LDA predicts that TiGaSi [Cmcm] (-1.2% biaxial strain in the (001) plane) has a calculated band gap of 0.00 eV. LDA gives K2SrCd2Te4 [No. 12] (-0.8% biaxial strain parallel to (010)) a calculated band gap of 1.09 eV. r²SCAN predicts that TiTaTc2 [No. 225] has a calculated band gap of 0.00 eV. HSE06 predicts that Na2ZnSn2S6 [No. 43] has a calculated band gap of 2.87 eV. In the lab, it shows a band gap of 2.71 eV (orthorhombic).